DFT results

With r²SCAN+rVV10, we obtain for K₅BaNbAs₄ [Cc, no. 9] a Nb NQCC (absolute value) of 9.43 MHz and a highest pure quadrupole resonance frequency of niobium of 1.46 MHz.
With r2SCAN, we obtain for potassium metaantimonate (KSbO₃) [Fd3̄m, no. 227] a Sb NQCC (absolute value) of 30.5 MHz, a highest pure quadrupole resonance frequency of antimony of 9.15 MHz, an oxygen electric field gradient (V_zz) of 12.2 ×10²¹ V/m², a quadrupole asymmetry parameter for oxygen of 0.46, an O NQCC (absolute value) of 7.57 MHz and a highest pure quadrupole resonance frequency of oxygen of 2.19 MHz.
With r2SCAN, we obtain for LaIr₄B₄ [P4₂/n, no. 86] a B NQCC (absolute value) of 1.25 MHz and a highest pure quadrupole resonance frequency of boron of 0.682 MHz.
Calculations on Ba₂CdO₂Br₂ [C2/m, no. 12] with r²SCAN+rVV10 yield a Br NQCC (absolute value) of 22.4 MHz and a highest pure quadrupole resonance frequency of bromine of 11.2 MHz.
With r2SCAN, we obtain for cesium periodate (CsIO₄) [Pnma, no. 62] an I NQCC (absolute value) of 4.16 MHz and a highest pure quadrupole resonance frequency of iodine of 1.19 MHz.
With r2SCAN, we obtain for VW₅Mo₂ [I4/mmm, no. 139] a Mo NQCC (absolute value) of 0.394 MHz and a highest pure quadrupole resonance frequency of molybdenum of 0.112 MHz.
Calculations on CaMnP₄O₁₂ [C2/c, no. 15] with r²SCAN+U yield a Mn NQCC (absolute value) of 17.6 MHz and a highest pure quadrupole resonance frequency of manganese of 5.11 MHz.
With r²SCAN+rVV10, we obtain for C15H19CoO [P-1] an O NQCC (absolute value) of 10.9 MHz and a highest pure quadrupole resonance frequency of oxygen of 3.25 MHz.
Calculations on Mg₂Cu₃Ge [P6₃/mmc, no. 194] with r2SCAN yield a Cu NQCC (absolute value) of 18.7 MHz, a highest pure quadrupole resonance frequency of copper of 9.43 MHz, a germanium electric field gradient (V_zz) of -5.18 ×10²¹ V/m², a quadrupole asymmetry parameter for germanium of 0.00, a Ge NQCC (absolute value) of 24.5 MHz and a highest pure quadrupole resonance frequency of germanium of 4.09 MHz.
With r2SCAN, we obtain for La₂Ag₄InAl₃ [P4̄m2, no. 115] an In NQCC (absolute value) of 119 MHz and a highest pure quadrupole resonance frequency of indium of 19.8 MHz.
With r²SCAN+rVV10, we obtain for Hg₆As₂ICl₂ [P1̄, no. 2] an I NQCC (absolute value) of 419 MHz, a highest pure quadrupole resonance frequency of iodine of 111 MHz, a chlorine electric field gradient (V_zz) of 13.3 ×10²¹ V/m², a quadrupole asymmetry parameter for chlorine of 0.25, a Cl NQCC (absolute value) of 26.3 MHz and a highest pure quadrupole resonance frequency of chlorine of 13.3 MHz.
With r²SCAN+rVV10, we obtain for La₅Sb₂AsN [P4/mmm, no. 123] an As NQCC (absolute value) of 97.8 MHz, a highest pure quadrupole resonance frequency of arsenic of 48.9 MHz, a nitrogen electric field gradient (V_zz) of 6.26 ×10²¹ V/m², a quadrupole asymmetry parameter for nitrogen of 0.00, a N NQCC (absolute value) of 3.09 MHz and a highest pure quadrupole resonance frequency of nitrogen of 2.32 MHz.
With r²SCAN+rVV10, we obtain for Sr₂CuZrSe₅ [Cmc2₁, no. 36] a Zr NQCC (absolute value) of 20.2 MHz and a highest pure quadrupole resonance frequency of zirconium of 6.00 MHz.
With r²SCAN+rVV10, we obtain for Sr2ScAlTe5 [Cmc21] an Al NQCC (absolute value) of 4.39 MHz and a highest pure quadrupole resonance frequency of aluminum of 1.23 MHz.
Calculations on ZnMnO(AsO₄) [Pnma, no. 62] with r²SCAN+U yield a Mn NQCC (absolute value) of 13.7 MHz, a highest pure quadrupole resonance frequency of manganese of 3.64 MHz, an arsenic electric field gradient (V_zz) of -2.77 ×10²¹ V/m², a quadrupole asymmetry parameter for arsenic of 0.70, an As NQCC (absolute value) of 20.8 MHz and a highest pure quadrupole resonance frequency of arsenic of 11.2 MHz.
With r²SCAN+rVV10, we obtain for CaAl₂Br₈ [C2/c, no. 15] an Al NQCC (absolute value) of 4.93 MHz and a highest pure quadrupole resonance frequency of aluminum of 1.47 MHz.
With r2SCAN, we obtain for CaCuAlGe₂ [I4̄m2, no. 119] a Cu NQCC (absolute value) of 7.21 MHz, a highest pure quadrupole resonance frequency of copper of 3.61 MHz, an aluminum electric field gradient (V_zz) of -0.74 ×10²¹ V/m², a quadrupole asymmetry parameter for aluminum of 0.00, an Al NQCC (absolute value) of 2.62 MHz and a highest pure quadrupole resonance frequency of aluminum of 0.787 MHz.
With r2SCAN, we obtain for CoPd₄Pt₄ [I4/mmm, no. 139] a Pd NQCC (absolute value) of 20.0 MHz and a highest pure quadrupole resonance frequency of palladium of 6.01 MHz.
With r2SCAN, we obtain for Sr₆ZnTc₂O₁₂ [C2/m, no. 12] a Tc NQCC (absolute value) of 10.3 MHz and a highest pure quadrupole resonance frequency of technetium of 1.57 MHz.
Calculations on Cu4CoGe2S7 [C2] with r2SCAN yield a Ge NQCC (absolute value) of 27.2 MHz and a highest pure quadrupole resonance frequency of germanium of 4.43 MHz.
With r2SCAN, we obtain for LaCu₂Al₃ [Cmcm, no. 63] a Cu NQCC (absolute value) of 8.96 MHz and a highest pure quadrupole resonance frequency of copper of 4.61 MHz.
With r2SCAN, we obtain for HfRuAl₃ [Pm3̄m, no. 221] a Ru NQCC (absolute value) of 31.1 MHz and a highest pure quadrupole resonance frequency of ruthenium of 9.32 MHz.
With r2SCAN, we obtain for Ni₂CuAl₃ [P4/mmm, no. 123] a Cu NQCC (absolute value) of 3.57 MHz and a highest pure quadrupole resonance frequency of copper of 1.79 MHz.
With r2SCAN, we obtain for scheelite-type lutetium orthovanadate [I4₁/a, no. 88] a V NQCC (absolute value) of 7.00 MHz, a highest pure quadrupole resonance frequency of vanadium of 1.50 MHz, an oxygen electric field gradient (V_zz) of 3.19 ×10²¹ V/m², a quadrupole asymmetry parameter for oxygen of 0.65, an O NQCC (absolute value) of 1.97 MHz and a highest pure quadrupole resonance frequency of oxygen of 0.554 MHz.